Computed values

Crystal	Method	Remark	Result
amorphous B28C72 (2.901 g/cm3)	r2SCAN+rVV10	a learned potential made the glass	average Born effective charge of B 1.26 e; average Born effective charge of C -0.49 e
amorphous Si0.84Ca0.09B0.07O1.875	r2SCAN+rVV10	a learned potential made the glass	average Born effective charge of B 2.27 e; average Born effective charge of Ca 2.30 e; average Born effective charge of O -1.63 e; average Born effective charge of Si 3.21 e
amorphous La76Ba18Hf6 oxide	r2SCAN+rVV10	a learned potential made the glass	average Born effective charge of Ba 2.72 e; average Born effective charge of Hf 4.50 e; average Born effective charge of La 4.00 e; average Born effective charge of O -2.64 e
amorphous Nb0.35Ta0.07Te0.58O2.21	r2SCAN+rVV10	a learned potential made the glass	average Born effective charge of Nb 6.48 e; average Born effective charge of O -2.41 e; average Born effective charge of Ta 6.67 e; average Born effective charge of Te 4.48 e
amorphous Sn0.28Ga0.27In0.27Zn0.18O1.55	r2SCAN+rVV10	a learned potential made the glass	average Born effective charge of Ga 2.97 e; average Born effective charge of In 3.28 e; average Born effective charge of O -2.07 e; average Born effective charge of Sn 4.00 e; average Born effective charge of Zn 2.20 e
amorphous Zn0.5In0.29Ga0.21O1.25	r2SCAN+rVV10	a learned potential made the glass	average Born effective charge of Ga 2.88 e; average Born effective charge of In 3.18 e; average Born effective charge of O -2.07 e; average Born effective charge of Zn 2.12 e
amorphous SiBOxNy (Si:B = 56:44, O:N = 78:22)	r2SCAN+rVV10	a learned potential made the glass	average Born effective charge of B 2.12 e; average Born effective charge of N -1.90 e; average Born effective charge of O -1.66 e; average Born effective charge of Si 3.22 e
amorphous As31Ge26Ga12Se31	r2SCAN+rVV10	a learned potential made the glass	average Born effective charge of As -0.44 e; average Born effective charge of Ga 2.42 e; average Born effective charge of Ge 1.73 e; average Born effective charge of Se -1.92 e